Formula  Space group  Case  Theory  Remark  Result
WTi₂Si₃  No. 38  -  TASK  -  density of states within about 0.2 eV of the Fermi level 0.380 states/eV per atom
AgIn  P4mm  started as P4mm  DFT (PBEsol)  doubtful  density of states within about 0.2 eV of the Fermi level 0.380 states/eV per atom
Nb₅Cu₃  No. 123  constrained to the Zr₅Cu₃ lattice  r2SCAN meta-GGA  -  density of states within about 0.2 eV of the Fermi level 1.240 states/eV per atom
CaLaAuZn(110) surface  No. 216  7.7-Å-thick slab  r2SCAN meta-GGA  -  density of states within about 0.2 eV of the Fermi level 0.892 states/eV per atom
CaMg2Ir  Cmcm  +0.5% biaxial strain in the (001) plane  r2SCAN meta-GGA  -  density of states within about 0.2 eV of the Fermi level 0.386 states/eV per atom; energy relative to the unstrained cell 0.302 meV/atom; mean in-plane stress, positive in tension 0.465 GPa
HfZnGa2  P4/mmm  -  HSE06 hybrid DFT  -  density of states within about 0.2 eV of the Fermi level 0.256 states/eV per atom; mean Fermi velocity 8.588 10⁵ m/s; shear modulus (Hill average) 69.57 GPa; Young's modulus (Hill average) 172.4 GPa; elastic constant C11 198.7 GPa; elastic constant C12 62.30 GPa
Ti₂SiBiTe₂  No. 115  -  BEEF-vdW  -  density of states within about 0.2 eV of the Fermi level 0.543 states/eV per atom; shear modulus (Hill average) 38.09 GPa; Young's modulus (Hill average) 97.93 GPa; elastic constant C11 115.0 GPa; elastic constant C12 71.62 GPa; elastic constant C13 41.71 GPa
TiCoGe2Si2  R3m  -  HSE06 hybrid DFT  -  density of states within about 0.2 eV of the Fermi level 0.245 states/eV per atom
BaPbTa₂O₆  No. 123  (001)-plane biaxial strain: -2%  r2SCAN meta-GGA  -  density of states within about 0.2 eV of the Fermi level 0.316 states/eV per atom; energy relative to the unstrained cell 15.47 meV/atom; mean in-plane stress, positive in tension -9.450 GPa
Hf₂Ir₂CoNiAl₂  No. 115  +1% strain applied along the [100] axis  DFT (PBEsol)  -  density of states within about 0.2 eV of the Fermi level 0.498 states/eV per atom; spin polarisation near the Fermi level 18.38 %; largest spin moment on one atom 0.996 μB; energy relative to the unstrained cell 0.958 meV/atom; uniaxial stress, positive in tension 1.985 GPa
SrHgSn  No. 186  -  DFT (PBEsol)  -  density of states within about 0.2 eV of the Fermi level 0.138 states/eV per atom
antiperovskite Sc₃InN  -  ε = -3.6% along [110], all other strain components zero  DFT-LDA  -  density of states within about 0.2 eV of the Fermi level 0.453 states/eV per atom